DFT results

DFT (PBEsol) run on TmNi2Ge2 (I4/mmm) (remark: 4f moments left out) finished: net magnetic moment = 0.00 μB/formula unit
DFT (r2SCAN) run on MgNi2O4 (I4_1/amd) finished: net magnetic moment = 2.00 μB/formula unit
r²SCAN+rVV10 run on PbCd2Zn4In8Se20 (P1) finished: net magnetic moment = 0.00 μB/formula unit
DFT (r2SCAN) run on V4SiSe8 (F-43m) finished: net magnetic moment = 0.00 μB/formula unit
r²SCANh run on Li4Ti3O8 (C2/m) finished: net magnetic moment = 0.00 μB/formula unit
DFT (r2SCAN) run on Y2SeS2 (P-3m1) finished: net magnetic moment = 0.00 μB/formula unit
BEEF-vdW run on MnNi5Cu2 (I4/mmm) (remark: another spin order may be lower) finished: net magnetic moment = 5.63 μB/formula unit
DFT (r2SCAN) run on K6AlO3 (P-1) finished: net magnetic moment = 0.00 μB/formula unit
hybrid DFT (HSE06) run on Pu2Pt2Sn (P4/mbm) (remark: other calculations of this phase find no net moment) finished: net magnetic moment = 10.33 μB/formula unit
PBE+U run on Sr5MoCr4O15 (P1) finished: net magnetic moment = 0.00 μB/formula unit
DFT (r2SCAN) run on CaPbHgF6 (P3m1) finished: net magnetic moment = 0.00 μB/formula unit
DFT (r2SCAN) run on MgCo3Zn2 (P4/mmm) finished: net magnetic moment = 0.00 μB/formula unit
DFT (r2SCAN) run on CoAlO3 (R-3) finished: net magnetic moment = 0.00 μB/formula unit
MS1 run on Co2PtNi (I4/mmm) (remark: another spin order may be lower) finished: net magnetic moment = 4.76 μB/formula unit
vdW-DF-C09 run on La2FeAlC (P4/mmm) (remark: another spin order may be lower) finished: net magnetic moment = 0.62 μB/formula unit
DFT (PBE) run on Sm2Tl (P63/mmc) (remark: 4f moments left out) finished: net magnetic moment = 0.7 μB/formula unit